crystal	space group	functional	DMC correction to the cohesive energy [eV atom⁻¹]
Be4As2S	P-4m2, no. 115	diffusion Monte Carlo on cohesion (with LDA's fixed nodes, against r²SCAN+rVV10)	-0.38
Be2TeSe	R3m, no. 160	diffusion Monte Carlo on cohesion (with LDA's fixed nodes, against r²SCAN)	-0.12